Computed values

According to r²SCAN+rVV10, orthorhombic Be1 C1 N2 in #62 has a total magnetic moment per atom of 0.0 μB per atom. According to r²SCAN+U, with Yb³⁺ and U = 3 eV, tetragonal lithium ytterbium tetrafluoride (LiYbF4) in #88 (U: 3, valence: 3) has an energy position of the topmost occupied 4f state from r²SCAN+U of -0.2 eV and a position of the lowest unoccupied 4f level (r2SCAN+U) of 3.7 eV. At the PBEsol+DMFT at 600 K level, orthorhombic Cu2 O3 Zn1 in #22 (double counting: following, kelvin: 600) shows a spectral weight on magnetic ions normalised to the total at the poorer edge of the DMFT energy gap, assigned 0 if there is no gap or a broad band sets it of 44 %. According to DFT (r2SCAN), hexagonal N3 Ta2 W1 in #174 has a minimum optical phonon frequency ω_min at the Γ point (imaginary modes negative) of 138.3 1/cm. According to DFT (PBE), rock-salt tantalum monocarbide (remark: doubtful) has a DOS within ~0.4 eV of EF of 0.308 states/eV per atom. According to DFT (PBEsol), tetragonal In2 Ni1 in #140 has a direction-averaged Drude plasma frequency of 6.450 eV, an ωp (basal plane) of 6.902 eV, an intraband plasma energy for polarisation parallel to the c axis of 5.436 eV, an orientationally averaged ρλ figure of merit of 10.46 10⁻¹⁶ Ω m², an in-plane ρλ product of 9.606 10⁻¹⁶ Ω m² and an out-of-plane (c-axis) ρλ product of 12.74 10⁻¹⁶ Ω m². According to r²SCAN+rVV10 with independent particles and HSE06's gap, RaTeI in P4bm has an independent-particle electronic dielectric constant of 7.54, a polarization-dependent absorption edge shift of 1.61 eV, a theoretical maximum solar cell efficiency for a film 500 nm thick of 30.5 % and an α at λ = 589 nm of 37.55 per μm. At the r²SCAN, of the electrons alone, at long wavelengths level, KBa2Nb3O10 in Cmcm shows a refr. index of 2.070 and a linear birefringence of 0.222.